At the r²SCAN+rVV10 with HSE06 band edges level, La on Ca's site in CaMg2Bi2 (space group P-3m1) (in the growth that favours it most) (remark: further charges may be stable) shows a formation energy with Fermi level in mid gap of -0.01 eV. According to r²SCAN+rVV10 with HSE06 band edges, Bi on Ba's site in Ba2BiInSe5 (space group Cmc21) (site 4a at 0 0.11 0, in the growth that favours it most) (remark: further charges may be stable) has a formation energy with Fermi level in mid gap of 0.17 eV.